{"formula": "Ti2WRu3Si3", "sg": "Amm2", "case": "on the lattice of Zr2WRu3Si3", "xc": "DFT-PBEsol", "N(E) within ~0.2 eV of EF [states/eV per atom]": 0.710}